Li₂IBr·2H₂O (space group Pmm2) by r2SCAN+rVV10 → formation energy relative to the convex hull 9 meV per atom, cohesive energy 3.42 eV per atom, density 3.08 g cm⁻³, spin-orbit-corrected formation energy per atom -1.291 eV per atom
BaSnO3 (space group C2/c) by r2SCAN → r2SCAN-calculated gap in the absence of spin-orbit effects 3.16 eV; vs expt.: BaSnO3 (cubic): band gap = 2.95 eV (single crystal, indirect, undoped, optical absorption)
KCaBe₂(BO₃)₂F (space group P3̄1c) by r2SCAN → elastic modulus c11 258 GPa, elastic modulus c12 86.3 GPa, elastic modulus c13 56.1 GPa, elastic modulus c33 138 GPa, elastic modulus c44 33.8 GPa, elastic modulus c15 -2.2 GPa
Ca₃Mg₂Ag₇ (space group R3̄m) by r2SCAN → perceptual lightness L* 93, CIELAB red-green coordinate a* -1, yellowness (b*) 5, CIELAB chroma C* 5
Ag₇Zn₃Ga₂ (space group Fmmm) by r2SCAN → DOS at the Fermi level 0.28 per eV per atom
α-aluminum oxide, complex formed by Cl incorporated on the O sublattice and an O-site vacancy (Cl_O–V_O) by HSE06 (remark: the host may rearrange around Cl_O–v_O(-2); a lower state of Cl_O–v_O(-2) may be missing; the host may rearrange around Cl_O(-1)) → pairing energy (energy released on pairing) for Cl_O[-] + V_O[-] → (Cl_O–V_O)[2-] 2.11 eV
ZnSi₆₄ (space group P4̄3m) by r2SCAN → formation energy relative to the convex hull 39 meV per atom, cohesive energy 4.58 eV per atom, density 2.38 g cm⁻³
MgMoN2 (space group P63/mmc) by r2SCAN+rVV10 → bulk elastic modulus 269 GPa
ferroelectric LN, Ta incorporated on the Li sublattice (Ta_Li) by DD-RSH-CAM → zero-phonon line for hole capture in charge state +3 4.66 eV, lattice relaxation energy for hole capture by the +3 charge state 0.82 eV, mean phonon energy ħω for hole capture at q = +3 99 meV, lower limit of the Huang-Rhys parameter for hole capture at q = +3 8.3, classical activation barrier to radiationless hole capture at a centre of charge +3 4.48 eV, free-to-bound emission peak (radiative hole capture, initial q = +3) 3.84 eV
yttrium orthoaluminate (space group Pnma) by r2SCAN → RMS atomic displacement (O, a axis, 298 K) 0.067 Å, b-axis RMS displacement of O at 298 K 0.066 Å, rms displacement of O along c at 298 K 0.066 Å
TiCr3Ge2C2 (space group P3m1) by r2SCAN → average Ti Bader charge 1.51 e, average Cr Bader charge 1.11 e, average Ge Bader charge -0.74 e, average C Bader charge -1.68 e
C₁₆H₁₂Cl₄N₂O₂ (space group C2/c) by r2SCAN+rVV10 → ΔH_f -0.2 eV per atom